First-principles data

crystal, space group, functional, "unit cell volume (hexagonal axes, Z = 3) [Å³]", volume per atom [Å³]
BaCdS2, R-3m, rMS-RPBEl, 489.5, 40.79